Computed values

Calculations on Fe₅(PO₄)₄ [#2] with r2SCAN+U yield an electron mass (at 16° from c) of 47 m_e.

Calculations on tetragonal BiOI [P4/nmm] with r2SCAN+rVV10 yield an electron mass (in the ab plane) of 0.21 m_e and an electron mass (along c) of 15 m_e.

Calculations on K₃ScTe₃ [#12] with r2SCAN+rVV10 yield an electron mass (at 7° from [10−1]) of 1.7 m_e, an electron mass (along [101]) of 2.9 m_e and an electron mass (along b) of 44 m_e.

With DFT-r2SCAN, we obtain for AcScTeO₆ [#149] an electron mass (in the ab plane) of 0.54 m_e and an electron mass (along c) of 0.62 m_e.